{"formula": "LiK2P", "sg": "P6_3/mmc, #194", "xc": "r2SCAN+rVV10", "unit cell volume [Å³]": 215.3, "number of atoms in the cell": 8}
{"formula": "PtK2As2", "sg": "Cmcm, #63", "xc": "r2SCAN+rVV10", "unit cell volume [Å³]": 588.2, "number of atoms in the cell": 20}
{"formula": "Sn2TiZrSe8", "sg": "P2, #3", "xc": "rev-vdW-DF2", "unit cell volume [Å³]": 301.6, "number of formula units Z": 1}
{"formula": "CdSe", "sg": "P3_121, #152", "xc": "HSEsol", "unit cell volume (Z = 3) [Å³]": 148.2, "volume per atom [Å³]": 24.70}
{"formula": "Al2PAs", "sg": "P-4m2, #115", "xc": "PET-OMAD-S (machine-learned potential)", "unit cell volume [Å³]": 86.51, "number of atoms in the cell": 4, "volume per atom [Å³]": 21.63}
{"formula": "ScNbMoGa", "sg": "Cmm2", "xc": "DFT-HSE06", "unit cell volume (Z = 2) [Å³]": 140.8}
{"formula": "In2ZnGeAs4", "sg": "I-42m, #121", "xc": "DFT-HSE06", "unit cell volume [Å³]": 408.6, "number of formula units Z": 2}
{"formula": "Al2In5P4As3", "sg": "R3m, #160", "xc": "DFT-HSE06", "unit cell volume (hexagonal axes) [Å³]": 1061, "number of atoms in the cell": 42}
{"formula": "BaPbSn2F8", "sg": "C2/m", "xc": "rev-vdW-DF2", "unit cell volume (Z = 2) [Å³]": 456.0, "volume per atom [Å³]": 19.00}
{"formula": "PtRbCsCl6", "sg": "F-43m, #216", "xc": "DFT-PBE", "unit cell volume (Z = 4) [Å³]": 1133, "volume per atom [Å³]": 31.49}
{"formula": "HfIn2Br2I4", "sg": "C2/m, #12", "xc": "PET-OMat-S (machine-learned potential)", "unit cell volume [Å³]": 755.6, "number of atoms in the cell": 18, "volume per atom [Å³]": 41.98}
{"formula": "Ga2Co3Fe3", "sg": "Pmmm, #47", "xc": "DFT-r2SCAN", "unit cell volume (8 atoms) [Å³]": 93.92}
{"formula": "TmAl3B4O12", "sg": "R32, #155", "xc": "DFT-r2SCAN", "unit cell volume (hexagonal axes, Z = 3) [Å³]": 533.4}
{"formula": "Hf4O2AsTe", "sg": "P-6m2, #187", "xc": "DFT-HSE06", "unit cell volume [Å³]": 131.1, "number of atoms in the cell": 8}
{"formula": "Ba6Sm2CoAl3O15", "sg": "Cc", "xc": "DFT-r2SCAN", "unit cell volume [Å³]": 1621, "number of formula units Z": 4, "volume per atom [Å³]": 15.01}
{"formula": "NaBaHgBi", "sg": "F-43m", "xc": "AM05", "unit cell volume [Å³]": 525.6, "number of formula units Z": 4}
{"formula": "L21 InNi2U", "xc": "MS0", "unit cell volume [Å³]": 257.2, "number of formula units Z": 4}
{"formula": "ZnHgS2", "sg": "I-42d", "xc": "CAM-B3LYP", "unit cell volume [Å³]": 365.8, "number of formula units Z": 4}
{"formula": "Sn2Sb2Te3Se2", "sg": "Cm, #8", "xc": "DFT-HSE06", "unit cell volume (18 atoms) [Å³]": 569.8}
{"formula": "Cu3Mg4O7", "sg": "R-3m, #166", "xc": "SevenNet-l3i5 (machine-learned potential)", "unit cell volume (hexagonal axes, 42 atoms) [Å³]": 402.3}
{"formula": "CaSiF6", "sg": "Fm-3m, #225", "xc": "DFT (LDA)", "unit cell volume [Å³]": 465.6, "number of formula units Z": 4}
{"formula": "La4Ga2Si3Ge3", "sg": "C2", "xc": "HISS", "unit cell volume (24 atoms) [Å³]": 542.6}
{"formula": "Co4TaNb3", "sg": "P4/mmm, #123", "xc": "MACE-MPA-0 (machine-learned potential)", "remark": "doubtful: it relaxed to a cell whose proportions differ from the given one's by over 8%", "unit cell volume [Å³]": 114.9, "number of atoms in the cell": 8}
{"formula": "Sn8Al15TlO32", "sg": "P1, #1", "xc": "r2SCANh", "unit cell volume [Å³]": 797.4, "number of formula units Z": 1}
{"formula": "W5AlTa4", "sg": "P4/mmm, #123", "xc": "OFR2", "unit cell volume (10 atoms) [Å³]": 163.6, "volume per atom [Å³]": 16.36}
{"formula": "NbZrB4", "sg": "Immm, #71", "xc": "DFT-r2SCAN", "unit cell volume [Å³]": 116.8, "number of formula units Z": 2, "volume per atom [Å³]": 9.730}
{"formula": "CaNiC2N2", "sg": "P6_3/mmc, #194", "xc": "r2SCAN+rVV10", "unit cell volume (Z = 2) [Å³]": 189.0}
{"formula": "Ba4PN", "sg": "P2/m, #10", "xc": "BEEF-vdW", "unit cell volume [Å³]": 259.0, "number of atoms in the cell": 6}
{"formula": "NiSrSeO6", "sg": "P312, #149", "xc": "revTPSS", "unit cell volume [Å³]": 112.8, "number of formula units Z": 1, "volume per atom [Å³]": 12.54}
{"formula": "TiMoZrTe6", "sg": "R3, #146", "xc": "rVV10", "unit cell volume (hexagonal axes) [Å³]": 771.9, "number of atoms in the cell": 27}
{"formula": "CrYSbO6", "sg": "Cc, #9", "xc": "r2SCAN+U", "unit cell volume [Å³]": 440.3, "number of atoms in the cell": 36, "volume per atom [Å³]": 12.23}
{"formula": "MoNb3S8", "sg": "P-6m2, #187", "xc": "vdW-DF-cx", "unit cell volume [Å³]": 225.8, "number of atoms in the cell": 12}